ordered Mg₀.₇₅Zn₀.₂₅S (space group P4/mmm); r²SCAN; unit cell volume: 137.6 Å³; number of atoms in the cell: 8
ordered GeS₀.₅Te₀.₅ (space group R-3m); r²SCAN; unit cell volume (hexagonal axes): 551.7 Å³; number of atoms in the cell: 24
TiTaRu₂ (space group P4/mmm); r²SCAN; volume of the unit cell: 60.33 Å³; number of formula units Z: 1
Sc4Te4Se (space group C2/m); r2SCAN+rVV10; unit cell volume (18 atoms): 469.8 Å³; volume per atom: 26.10 Å³